crystal & space group & theory & remark & result \\
\hline
YCuAlP & P4/nmm & r²SCAN+rVV10 & - & unit cell volume (Z = 20) 1438 Å³ \\
delafossite CuInO2 & - & SOGGA & - & cell volume V (hexagonal axes) 163.1 Å³; number of formula units Z 3 \\
MgPd6Ga & Cmmm, #65 & r2SCAN meta-GGA & - & volume of the conventional unit cell 239.4 Å³; number of formula units Z 2; volume per atom 14.96 Å³ \\
TiGeTe4 & P21212, #18 & DFT-LDA & - & unit cell volume 326.5 Å³; number of formula units Z 2 \\
Zr3Ag3Cd2 & Pmm2, #25 & PET-OMat-S (machine-learned potential) & - & volume of the unit cell (Z = 1) 165.3 Å³; volume per atom 20.67 Å³ \\
GdTaSi & P4/nmm, #129 & r2SCAN meta-GGA & - & volume of the unit cell 126.1 Å³; number of formula units Z 2 \\
La3Nb2N6 & I4/mmm, #139 & DFT-LDA & - & cell volume V 320.3 Å³; number of atoms in the cell 22; volume per atom 14.56 Å³ \\
rocksalt CrN & - & r2SCAN meta-GGA & not the ground state & conventional cell volume (8 atoms) 73.21 Å³ \\
Zr6AlO & R-3, #148 & r²SCAN+D3(BJ) & - & conventional cell volume (hexagonal axes) 468.3 Å³; number of formula units Z 3 \\
WPt8 & I4/mmm & r2SCAN meta-GGA & - & cell volume V (Z = 2) 275.8 Å³ \\
ZnO & - & PET-OMAD-S (machine-learned potential) & - & volume of the conventional unit cell (Z = 2) 47.23 Å³; volume per atom 11.81 Å³ \\
PtGeS & P213, #198 & r2SCAN meta-GGA & - & unit cell volume 205.4 Å³; number of formula units Z 4 \\
Ca3Ac2Sb3O14 & C2/m, #12 & r2SCAN meta-GGA & - & unit-cell volume 620.0 Å³; number of atoms in the cell 44 \\
AlCu & R-3m, #166 & PET-OMAD-S (machine-learned potential) & - & cell volume V (hexagonal axes, 6 atoms) 79.50 Å³ \\
Tl2Zr2S5 & C2/c, #15 & r²SCAN+rVV10 & - & cell volume (Z = 4) 936.7 Å³; volume per atom 26.02 Å³ \\
K2ZnP & R-3m & r2SCAN meta-GGA & - & conventional cell volume (hexagonal axes, 24 atoms) 901.4 Å³; volume per atom 37.56 Å³ \\
CoPt & Pm-3m, #221 & PW91 & - & volume of the conventional unit cell 27.43 Å³; number of formula units Z 1 \\
calciotantite (CaTa4O11) & - & HSE06 hybrid DFT & - & unit cell volume (Z = 2) 410.2 Å³ \\
TaNbCo4In2 & R-3m, #166 & r2SCAN meta-GGA & - & unit-cell volume (hexagonal axes) 345.8 Å³; number of formula units Z 3 \\
Hg3Zn5S7Se & P3m1, #156 & PET-MAD-S 1.6 (machine-learned potential) & - & unit cell volume (16 atoms) 356.3 Å³ \\
Zr3TaWN3 & P4/nmm, #129 & r2SCAN meta-GGA & - & conventional cell volume 214.1 Å³; number of atoms in the cell 16 \\
TiTa5Pt2 & P-4m2, #115 & AM05 & - & unit cell volume (8 atoms) 132.8 Å³; volume per atom 16.60 Å³ \\
B3 MgTe & - & SevenNet-0 (machine-learned potential) & - & conventional cell volume 276.0 Å³; number of formula units Z 4 \\
Pb2HfZrO6 & I4/m, #87 & DFT (PBEsol) & - & unit cell volume 276.0 Å³; number of atoms in the cell 20 \\
Ti3W2O12 & Pbcn, #60 & r²SCANh & - & cell volume V 1109 Å³; number of atoms in the cell 68 \\
Li2Te2O5 & C2/c, #15 & r²SCAN+rVV10 & - & volume of the unit cell 936.0 Å³; number of atoms in the cell 72 \\
HfWN2 & P-6m2, #187 & DFT (PBE) & - & volume of the conventional unit cell (Z = 1) 44.38 Å³ \\
Cs2TeBr2F4 & P-1, #2 & r2SCAN meta-GGA & - & cell volume V 520.2 Å³; number of atoms in the cell 18; volume per atom 28.90 Å³ \\
NbWO5 & I4mm, #107 & DFT (PBE) & - & cell volume (Z = 2) 261.7 Å³ \\
MgEr2 & I4/mmm, #139 & DFT (PBEsol) & - & cell volume V 173.9 Å³; number of formula units Z 2; volume per atom 28.99 Å³ \\
CsMnN2 & Fd-3m, #227 & r2SCAN meta-GGA & - & unit-cell volume 522.6 Å³; number of atoms in the cell 32; volume per atom 16.33 Å³ \\
BaPd2Au & R-3m, #166 & r²SCAN+SOC & - & unit-cell volume (hexagonal axes, 12 atoms) 295.6 Å³ \\